- junction between CaSnO3 and PbTiO3 (substrate: SrTiO3(001)): a dielectric-dependent hybrid+SOC (remark: this method failed a lab check: barrier for electrons) electron barrier from the first layer into the second -0.916 eV
- F6FeY (space group Fm-3m, No. 225): r2SCAN+U and HSE06 (remark: has imaginary modes) static dielectric constant 6.6
- AgMg2InS4 (space group Cm): DFT (r2SCAN) hole mass (along b) 0.42 m_e, hole mass (at 3° from c) 3.6 m_e
- MgHgZn2S4 (space group I-42m), (102) surface, ending in MgHgZn2S4 over MgHgZn2S4: DFT (r2SCAN) outer atoms move out from slab middle (S) 0.12 Å, outer atoms move out from slab middle (Mg) -0.36 Å, outer atoms move out from slab middle (Zn) -0.50 Å, outer atoms move out from slab middle (Hg) -0.38 Å